Computed values

DFT-PBEsol gives Zr₂Se in P6₃/mmc a cell volume V (Z = 2) of 126.8 Å³.
DFT-r2SCAN predicts that Pr₄C₂Cl₅ in Immm has a cell volume V of 535.9 Å³ and a number of atoms in the cell of 22.
DFT-HSE06 predicts that V2Co3Al in P4/mmm has a cell volume V of 72.43 Å³ and a number of formula units Z of 1.
PET-MAD-S 1.6 (machine-learned potential) predicts that MgCd₄Se₅ in R3m has a cell volume V (hexagonal axes) of 849.9 Å³ and a number of formula units Z of 3.
optB86b-vdW gives Cu₇Ge₈Sb₅S₂₄ in P1 a cell volume V (Z = 1) of 1014 Å³.
PET-OMat-S (machine-learned potential) predicts that FeCu₅PtNi in Amm2 has a cell volume V (16 atoms) of 196.9 Å³.
PET-MAD-S 1.6+D3(BJ) (machine-learned potential) predicts that Sb₄Se₃Te₂S in Cm has a cell volume V of 572.1 Å³ and a number of formula units Z of 2.
DFT-PBEsol gives Sr₃Ca₂ZnN₃Cl₃ in Cm a cell volume V (Z = 2) of 472.1 Å³ and a volume per atom of 19.67 Å³.
DFT (LDA) gives SnMoSe4 in P2/m a cell volume V (6 atoms) of 133.1 Å³.
PET-OMat-S (machine-learned potential) predicts that V₇Mo₂ in C2/m has a cell volume V (18 atoms) of 250.9 Å³.
DFT-PBEsol gives MgMnC₂O₆ in R3̄ a cell volume V (hexagonal axes) of 290.5 Å³ and a number of atoms in the cell of 30.
DFT (LDA) gives CuCdAlTe₃ in Cm a cell volume V of 340.8 Å³, a number of atoms in the cell of 12 and a volume per atom of 28.40 Å³.
DFT-r2SCAN predicts that CrReO₆ in Fm3̄m has a cell volume V (Z = 4) of 392.3 Å³.
PET-OMat-S (machine-learned potential) predicts that Mg₂Sc₃Ag in P4/mmm has a cell volume V (Z = 1) of 132.8 Å³.
PET-OMAD-S+D3(BJ) (machine-learned potential) predicts that AlB₂N₃ in Amm2 has a cell volume V (24 atoms) of 257.5 Å³.
mBEEF gives gahnite (zinc aluminate) a cell volume V (Z = 8) of 530.3 Å³.